Calculated properties

Compound	Symmetry	Method	Magnetic moment [μB/atom]
Cu16GeSi7Se16S8	Pm	r²SCANh	0.0